Calculated properties

Sr<sub>2</sub>Ca<sub>2</sub>Zn<sub>2</sub>BiAs<sub>3</sub> (space group Cm) | r²SCAN+D3(BJ)-ATM | unit cell volume (20 atoms) 521.8 Å³
sodium indate (space group R-3m) | DFT-LDA | unit cell volume (hexagonal axes, 12 atoms) 143.5 Å³ | volume per atom 11.96 Å³